Computed values

Task: estimate the r2SCAN shifted to the HSE06 gap with spin–orbit coupling result for Fr2YbI4 (I4/mmm).
Answer: long-wavelength limit of the optical refractive index n∞ 1.78, ε∞ 3.17, refractive index at a wavelength of 589 nm 1.85, long-wavelength refractive-index anisotropy 0.025, birefringence Δn at 589 nm 0.058 and direct absorption edge (α = 1 μm⁻¹) 2.50 eV

Task: estimate the r2SCAN+rVV10 shifted to the HSE06 gap result for CCl18Rb4Zr6 (C2/m, no. 12).
Answer: long-wavelength limit of the optical refractive index n∞ 2.18, ε∞ 4.74, refractive index at a wavelength of 589 nm 2.04, long-wavelength refractive-index anisotropy 0.010, birefringence Δn at 589 nm 0.336 and direct absorption edge (α = 1 μm⁻¹) 1.90 eV

Task: estimate the r2SCAN shifted to the HSE06 gap result for Cs2F6LiPu (Fm-3m, no. 225).
Answer: long-wavelength limit of the optical refractive index n∞ 1.54, ε∞ 2.37, refractive index at a wavelength of 589 nm 1.55, Abbe coefficient 81, direct absorption edge (α = 1 μm⁻¹) 6.56 eV and calculated E_onset − Eg 2.49 eV

Task: estimate the r2SCAN+rVV10 shifted to the HSE06 gap result for KBiSe2 (R-3m).
Answer: long-wavelength limit of the optical refractive index n∞ 2.96, ε∞ 8.78, refractive index at a wavelength of 589 nm 3.52, long-wavelength refractive-index anisotropy 0.314, birefringence Δn at 589 nm 0.555 and direct absorption edge (α = 1 μm⁻¹) 2.28 eV